| crystal | symmetry | system | method | remark | result |
|---|---|---|---|---|---|
| lithium ruthenium bromide LiRuBr4 | I-4 | - | DFT (PBEsol) | doubtful: a missing or small moment may come from starting with too little spin, or none; without LO-TO splitting | top optical phonon 305 cm⁻¹ |
| NaPbB5O9 | P2_1/c | Dy_Na | r2SCAN with HSE06 band edges | further charges may be stable; 4f levels left out | transition level above valence band (+2/+1) 4.55 eV; transition level below conduction band (+2/+1) 1.39 eV; transition level above valence band (+1/0) 4.82 eV; transition level below conduction band (+1/0) 1.13 eV |